Computed values

HSE06+D3 gives C7H5N3S6 (P-1) a D_calc of 1.801 g/cm³, an average nearest-neighbour interatomic distance of 1.359 Å, a cell length a of 8.613 Å, a unit-cell parameter b of 9.301 Å, a unit cell dimension c of 9.396 Å and a first-shell ⟨d⟩ at the S site of 1.661 Å.
r²SCAN+rVV10 predicts that amorphous 39Al2O3·30.5La2O3·30.5HfO2 (remark: a learned potential made the glass) has a material density of 5.62 g/cm³.
In the lab, Be3N2 (Ia-3) shows a density of 2.7 g/cm³ (298 K). r2SCAN predicts that Be3N2 (triberyllium dinitride) (Pn-3m) (treated as non-magnetic) has a D_calc of 2.75 g/cm³ and a cohesive energy of 5.11 eV per atom.
r2SCAN predicts that Lu2NiP2 (P-4m2) has a D_calc of 8.62 g/cm³, a cohesive energy of 5.38 eV per atom and a density of states at the Fermi level of 0.161 per eV per atom.
r2SCAN predicts that MgTiN2 (P63/mmc) has a D_calc of 4.25 g/cm³, a ΔE vs. competing phases of 198 meV per atom and a cohesive energy of 5.36 eV per atom.
r2SCAN gives Zr2Sb2O7 (C2/c) a D_calc of 6.04 g/cm³, a ΔE vs. competing phases of 103 meV per atom and a cohesive energy of 5.88 eV per atom.
r2SCAN predicts that Zn3Al2Si7Se4 (P-4m2) has a D_calc of 3.61 g/cm³, a ΔE vs. competing phases of 46 meV per atom and a cohesive energy of 3.79 eV per atom.
r²SCAN+rVV10 gives amorphous Ge44Sb17Se39 (remark: a learned potential made the glass) a material density of 5.07 g/cm³.
r2SCAN gives Ti2Nb2VN5 (P3m1) a D_calc of 6.721 g/cm³, an average nearest-neighbour interatomic distance of 2.146 Å, a cell length a of 2.891 Å, a unit cell dimension c of 13.74 Å and an average distance from the Ti site to its 6 nearest neighbors of 2.154 Å.
r²SCAN+rVV10 gives amorphous 91.3SiO2·8.7Al2O3 (remark: a learned potential made the glass) a material density of 2.311 g/cm³, a tensile modulus of 69.150 GPa, a mean coordination of the cations of 4.000, an average nearest-neighbor bond length of 1.639 Å and a formation energy per atom (E_form) of -2.974 eV per atom.
r2SCAN gives Zr6C3O2 (C2/m) a D_calc of 6.74 g/cm³, a ΔE vs. competing phases of -25 meV per atom, a cohesive energy of 7.38 eV per atom and a density of states at the Fermi level of 0.27 per eV per atom.
r2SCAN predicts that Cu22OTe16 (Cm) has a D_calc of 7.22 g/cm³, a ΔE vs. competing phases of 50 meV per atom, a cohesive energy of 3.27 eV per atom and a density of states at the Fermi level of 0.42 per eV per atom.
r2SCAN predicts that V3C2P (P63/mmc) has a D_calc of 5.58 g/cm³, a ΔE vs. competing phases of 60 meV per atom, a cohesive energy of 6.10 eV per atom and a density of states at the Fermi level of 0.67 per eV per atom.
r²SCAN+rVV10 gives amorphous 68.4HfO2·31.6Ta2O5 (remark: a learned potential made the glass) a material density of 8.724 g/cm³, a tensile modulus of 131.745 GPa, a mean coordination of the cations of 6.179, an average nearest-neighbor bond length of 2.053 Å and a formation energy per atom (E_form) of -3.373 eV per atom.
r2SCAN predicts that TiCo7 (Fm-3m) has a D_calc of 8.44 g/cm³, a cohesive energy of 4.77 eV per atom and a density of states at the Fermi level of 0.49 per eV per atom.
r²SCAN+rVV10 gives amorphous 93.6TiO2·6.4Sc2O3 (remark: a learned potential made the glass) a material density of 3.91 g/cm³.